{"compound": "Zr3PdAu2Al3", "space_group": "P-62m", "method": "DFT-r2SCAN", "interband ε2 (3 eV)": 12, "interband ε2 (5 eV)": 11}
{"compound": "ZrNb3", "space_group": "Immm", "method": "DFT-r2SCAN", "interband ε2 (3 eV)": 17, "interband ε2 (5 eV)": 15}
{"compound": "Li2LaAcF8", "space_group": "I-4", "method": "DFT-r2SCAN", "field gradient Vzz (La) [×10²¹ V/m²]": -7.11, "field gradient's asymmetry (La)": 0.00, "quadrupole coupling size (La) [MHz]": 35.4, "highest NQR line (La) [MHz]": 7.59, "field gradient Vzz (Ac) [×10²¹ V/m²]": -22.2, "field gradient's asymmetry (Ac)": 0.00}
{"compound": "NiGeO3", "space_group": "R-3", "method": "r²SCAN+U", "magnetic moment [μB per atom]": 0.0}
{"compound": "L10 VPt", "system": "-1% uniaxial strain along [001]", "method": "PET-OMat-S (machine-learned potential)", "lowest optical phonon at the zone centre (negative if imaginary) [cm⁻¹]": 169.1}
{"compound": "Mg4RhPd", "space_group": "P4/mmm", "method": "DFT-PBEsol", "lowest optical phonon at the zone centre (negative if imaginary) [cm⁻¹]": 62.51}
{"compound": "GeO2(10-10) (P3_121) with a TaSi2(0001) (P6_422) overlayer", "method": "r²SCAN+rVV10", "shortest distance across [Å]": 1.70}
{"compound": "RbBiTe2", "space_group": "R-3m", "system": "at 300 K", "method": "r²SCAN+rVV10", "lattice thermal conductivity (a) [W/(m K)]": 1.7, "lattice thermal conductivity (b) [W/(m K)]": 1.7, "lattice thermal conductivity (c) [W/(m K)]": 1.4}
{"compound": "Cd3MnS3Se", "space_group": "Amm2", "system": "+1% biaxial strain in the (001) plane", "method": "MS1", "largest spin moment on one atom [μB]": 4.424}
{"compound": "Ca8Zn2Al", "space_group": "Immm", "method": "DFT-r2SCAN", "absorption of a small sphere in water (400 to 700 nm) [μm²/μm³]": 40, "absorption of a small sphere in water (700 to 1350 nm) [μm²/μm³]": 6.2}
{"compound": "MgAu7Ga2Bi2", "space_group": "C2/m", "method": "DFT-r2SCAN", "formation energy [eV per atom]": -0.1}
{"compound": "CaFeZrNbO7", "space_group": "Cc", "method": "r²SCAN+U", "mean Bader charge (Ca) [e]": 1.63, "mean Bader charge (Fe) [e]": 1.92, "mean Bader charge (Zr) [e]": 2.69, "mean Bader charge (Nb) [e]": 2.90, "mean Bader charge (O) [e]": -1.30}